Calculated properties

| crystal | symmetry | system | theory | remark | result |
|---|---|---|---|---|---|
| MoBaO4 | P21/m, #11 | - | DFT (r2SCAN) | - | barium electric field gradient (V_zz) -10.4 ×10²¹ V/m²; EFG asymmetry (Ba) 0.47; magnitude of the Ba quadrupole coupling constant 59.5 MHz; highest nuclear quadrupole resonance frequency of barium 30.8 MHz; molybdenum electric field gradient (V_zz) -10.9 ×10²¹ V/m²; EFG asymmetry (Mo) 0.13 |
| C18H12Br2O2 | P21, #4 | - | r²SCAN+rVV10 shifted to the HSE06 gap | - | refractive index at 589 nm in a direction 36° from the a axis 1.72; n (E ∥ b, λ = 589 nm) 2.30; index of refraction at 589 nm for light polarized 38° from the c-axis 2.50 |
| Ga2La5Sb | I4/mcm, #140 | - | DFT (r2SCAN) | - | magnetic polarization J 0.017 T; spin polarization at the Fermi level 31 % |
| Cr2MoB4 | Immm, #71 | - | DFT (r2SCAN) | - | plasma frequency 2.63 eV; root-mean-square Fermi velocity 2.64 ×10⁵ m/s; ρλ 20.2 ×10⁻¹⁶ Ω m²; ω_p,min 2.53 eV; ω_p,max 2.78 eV; figure of merit ρλ along the optimal transport axis 18.2 ×10⁻¹⁶ Ω m² |
| InAgGeTe4 | I-4, #82 | - | r²SCAN+rVV10 and r²SCAN | - | Frohlich constant for electrons 0.335; polaron binding energy E_pol (electron) 5.9 meV; electron polaron effective mass 0.54 m0; hole polaron coupling constant (Froehlich alpha) 0.300; hole-polaron binding energy E_b 5.2 meV; effective mass of the hole polaron 0.40 m0 |
| CrNbO5 | C2 | - | r²SCAN+U+rVV10 | - | ρ 4.36 g cm⁻³; energy relative to competing phases 71 meV per atom |
| Ti6NiPt5 | C2/m | - | DFT (r2SCAN) | - | per-atom electron population of the occupied Ti(3d) states 2.9; occupied Ti 3d band centre relative to E_F -2.11 eV; per-atom electron population of the occupied Ni(3d) states 8.8; occupied Ni 3d band centre relative to E_F -2.06 eV; per-atom electron population of the occupied Pt(5d) states 8.9; occupied Pt 5d band centre relative to E_F -4.25 eV |
| CaHfAs2 | R-3m | - | DFT (r2SCAN) | - | magnetic moment per atom 0.00 Bohr magnetons per atom |
| RbBr2 | I4/mmm, #139 | - | DFT (r2SCAN) | - | min. optical phonon freq. at Γ (imag. as negative) 19.77 cm⁻¹ |
| Ti2MoNbO8 | C222, #21 | -4.5% biaxial strain in the (001) plane, other dimensions held | DFT (r2SCAN) | - | DOS spin polarization near E_F 68.21 %; maximum spin magnetic moment on a single atom 2.041 Bohr magnetons; strain energy 65.37 meV per atom; average in-plane stress (tensile positive) -19.71 GPa |
| KNbS2 | P63/mmc | electrons | r²SCAN + SOC | The undoped crystal's own electrons and holes change the coefficient by 10 μV/K or more up to 10¹⁸ per cm³ at 900 K, and the second set's often at heavier doping and lower temperature too. Those values hang on the gap, and on giving electrons and holes the same relaxation time. r2SCAN usually makes a gap too narrow. HSE06 gives these bands a gap of 1.29 eV | S (300 K, doping 1e+18 cm⁻³) -681 μV/K; S (300 K, doping 1e+19 cm⁻³) -483 μV/K; S (300 K, doping 1e+20 cm⁻³) -288 μV/K |
| Al6ZnPt4Ca3 | Immm, #71 | - | DFT (r2SCAN) | - | K_0 77 GPa |
| PdF4 | Fdd2, #43 | F self-interstitial (F_i) | DD-RSH-CAM | - | (+1/0) CTL above the VBM 1.81 eV; donor ionization energy (+1/0) 3.70 eV; acceptor ionization energy (0/-1) 4.39 eV; (0/-1) CTL below the CBM 1.12 eV |
| GeSi2O6 | C2/c, #15 | - | DFT (r2SCAN) | - | E_form -2.58 eV/atom |
| Nb2Ge | I4/mcm, #140 | - | DFT (r2SCAN) | - | niobium electric field gradient (V_zz) 2.62 ×10²¹ V/m²; EFG asymmetry (Nb) 0.86; magnitude of the Nb quadrupole coupling constant 20.3 MHz; highest nuclear quadrupole resonance frequency of niobium 3.17 MHz; germanium electric field gradient (V_zz) 13.1 ×10²¹ V/m²; EFG asymmetry (Ge) 0.00 |
| (100) InCa2LiGe2 surface | Pnma, #62 | terminated by Li (out of LiCa) over Ca (out of LiCa) and CaIn, from the bulk band edges | hybrid DFT (HSE06) | - | CBM depth below vacuum 2.09 eV |
| CaSc6Se8 | Fm-3m | - | DFT (r2SCAN) | - | ħω_p (intraband, unscreened) 4.00 eV; lowest volume plasmon energy E_p 1.69 eV; width of the transparent region above the plasmon frequency 0.00 eV; absorptance averaged over the solar spectrum in the opaque limit 60 %; visible transmittance T_vis at a film thickness of 10 nm 88 %; average interband ε₂ between 800 and 2500 nm 3.6 |
| SnGaSr2As | P21/m, #11 | - | r²SCAN+rVV10 | - | plasma frequency 0.46 eV; root-mean-square Fermi velocity 2.76 ×10⁵ m/s; ρλ 737 ×10⁻¹⁶ Ω m²; ω_p,min 0.25 eV; ω_p,max 0.69 eV; figure of merit ρλ along the optimal transport axis 391 ×10⁻¹⁶ Ω m² |
| (40-1) TaMn2Se6 surface | C2/m, #12 | terminated by Se (out of MnSe) over Mn (out of MnSe) and Se | r²SCAN+rVV10 | - | direction-averaged surface stress (tensile positive) 0.4 N/m |
| alpha-quartz SiO2 | - | B-Al pair (BSi–AlSi) | PBE0 | the host may rearrange around Al_Si–B_Si(+1) | pairing energy ((Al_Si-B_Si)• from Al_Si× + B_Si•, > 0 is attractive) 1.24 eV |
| Sb2Te(0001) on a GeS(100) substrate | - | - | r²SCAN+rVV10 | this method failed a lab check: work of separation | separation work 0.34 J/m2 |
| ScGa2Al | P4/mmm | - | DFT (r2SCAN) | - | plasma frequency 6.46 eV; root-mean-square Fermi velocity 8.63 ×10⁵ m/s; ρλ 11.4 ×10⁻¹⁶ Ω m²; ω_p,min 6.43 eV; ω_p,max 6.48 eV; figure of merit ρλ along the optimal transport axis 11.2 ×10⁻¹⁶ Ω m² |
| MoSrF6 | R-3, #148 | - | PET-OMat-S (machine-learned potential) | - | min. optical phonon freq. at Γ (imag. as negative) 32.02 cm⁻¹ |
| Zn13Mo | C2/m, #12 | - | DFT (r2SCAN) | - | E_form 0.00 eV/atom |
| F solute in Cu at 650 K | - | - | DFT (r2SCAN) | - | free energy of grain boundary segregation -0.923 eV; lowest site segregation energy ΔE_seg -1.23 eV; solute misfit volume 0.606 Å^3 |
| Al8C2S7O | Cm, #8 | - | DFT (PBEsol) | - | mean atomic volume 18.3 Å^3/atom |
| amorphous Zr63Ta20La17 oxide | - | - | r²SCAN+rVV10 | a learned potential made the glass | harmonic specific heat at 100 K 0.159 kJ/(kg K); harmonic specific heat at 150 K 0.241 kJ/(kg K); harmonic specific heat at 200 K 0.305 kJ/(kg K); harmonic specific heat at 250 K 0.351 kJ/(kg K); harmonic specific heat at 300 K 0.385 kJ/(kg K); harmonic specific heat at 400 K 0.428 kJ/(kg K) |
| GaNaSi | P63/mmc, #194 | - | DFT (PBEsol) | - | K_0 39 GPa |
| Cu2MgBa | R3m, #160 | - | SevenNet-l3i5 (machine-learned potential) | - | G_Hill 14.24 GPa; VRH Young's modulus 37.83 GPa; elastic constant C11 64.99 GPa; elastic constant C12 30.14 GPa; elastic constant C13 20.10 GPa; elastic constant C33 61.28 GPa |
| Pt3Mo | I4/mmm, #139 | - | rMS-RPBEl | - | near-Fermi-level density of states (DOS, window half-width ≈ 0.2 eV) 0.741 states/eV per atom; Fermi-surface average of v_F 4.420 10⁵ m/s |
| PuGd2O6 | Immm, #71 | - | DFT (r2SCAN) | - | E_above_hull 37 meV per atom; cohesive energy (E_coh) 6.46 eV/atom; ρ 9.40 g cm⁻³; ΔE_f with SOC -3.356 eV/atom |
| CeTh3O8 | R-3m | - | hybrid DFT (HSE06) | - | mean atomic volume 14.1 Å^3/atom |